zinc blende GaAs, Cu–Te complex (Cu_Ga–Te_As) by r²SCAN => lowest energy found relative to the nearest pair (charge -1, 4.7 Å apart) 0.35 eV